Calculated properties

According to r2SCAN, Fe₁₅Pd (space group Pm3̄m, cubic) has a net magnetization of 2.54 Bohr magnetons per atom.

According to r2SCAN, Mg₂MnTaN₄ (space group P2/m, monoclinic) has a net magnetization of 0.48 Bohr magnetons per atom.

At the r2SCAN+rVV10 level, Cu5InTe4 (space group P3m1) shows a net magnetization of 0.00 Bohr magnetons per atom.

At the mBEEF level, KGdS₂ (space group R3̄m, rhombohedral) shows a net magnetization of 1.75 Bohr magnetons per atom.

At the r2SCAN+rVV10 level, TbBiTe (space group P4/nmm) (remark: 4f moments left out) shows a net magnetization of 0.00 Bohr magnetons per atom.

At the r2SCAN level, Th₄PaO₁₀ (space group I4/m, tetragonal) shows a net magnetization of 0.07 Bohr magnetons per atom.

According to r2SCAN, HfGe₂N₄ (space group P4₁22, tetragonal) has a net magnetization of 0.00 Bohr magnetons per atom.

According to PBEsol, the (11-20) surface of Co2PdNi (space group P-6m2) (6.4 Å film) has a net magnetization of 1.17 Bohr magnetons per atom.

At the r2SCAN level, Cu₂InO₄ (space group I4₁/a, tetragonal) shows a net magnetization of 0.00 Bohr magnetons per atom.

At the r2SCAN+rVV10 level, C6H4O4N2·H2O (space group P-1) shows a net magnetization of 0.00 Bohr magnetons per atom.

According to PBEsol, Fe₃Al₂ (space group I4, tetragonal) has a net magnetization of 1.09 Bohr magnetons per atom.

According to r2SCAN, zinc-blende GaP (space group F-43m) has a net magnetization of 0.00 Bohr magnetons per atom.

According to r2SCAN, AuCrS₂ (space group R3m, rhombohedral) has a net magnetization of 0.00 Bohr magnetons per atom.

According to r2SCAN+U, Ni2V8O15 (space group C2/c) has a net magnetization of 0.40 Bohr magnetons per atom.

At the r2SCAN level, Ca₄Ru₆O₁₉ (space group I23, cubic) shows a net magnetization of 0.00 Bohr magnetons per atom.

According to r2SCAN, CdBeO₂ (space group I4̄2d, tetragonal) has a net magnetization of 0.00 Bohr magnetons per atom.

At the r2SCAN+rVV10 level, K₃Pu₃SnSe₈ (space group R3̄m, rhombohedral) shows a net magnetization of 0.97 Bohr magnetons per atom.

According to optB86b-vdW+U+SOC, NpBr₄ (space group I4₁/amd, tetragonal) (+2.25% biaxial strain in (100), no Poisson relaxation) has a net magnetization of 0.41 Bohr magnetons per atom.

According to r2SCAN, TcNi6Ga (space group P4/mmm) has a net magnetization of 0.26 Bohr magnetons per atom.

At the r2SCAN level, K2LiTiP2 (space group Ibam) shows a net magnetization of 0.00 Bohr magnetons per atom.

According to r2SCAN, Yb(IO₃)₃ (space group P2₁/c, monoclinic) has a net magnetization of 0.00 Bohr magnetons per atom.

At the r2SCAN level, A-site-ordered perovskite SrCu₃Ru₄O₁₂ shows a net magnetization of 0.25 Bohr magnetons per atom.

At the r2SCANh level, NiTa₂Br₁₂ (space group P1̄, triclinic) shows a net magnetization of 0.13 Bohr magnetons per atom.

At the r2SCAN level, FeCu₅Au₆ (space group Immm, orthorhombic) shows a net magnetization of 0.00 Bohr magnetons per atom.